Computed values

formula  symmetry  method  result
MgLu₂SiO₆  R3̄  DFT (PBEsol)  volume of the unit cell (hexagonal axes) 302.6 Å³; number of formula units Z 3; volume per atom 10.09 Å³
MgPd₅Al₂  Fmmm  DFT (PBEsol)  volume of the unit cell 464.1 Å³; number of formula units Z 4
monoclinic hafnia  P2₁/c  DFT-LDA  volume of the unit cell (Z = 4) 132.1 Å³; volume per atom 11.01 Å³
SrBi₂TiO₆  P4/mmm  DFT (r2SCAN)  volume of the unit cell (10 atoms) 158.0 Å³; volume per atom 15.80 Å³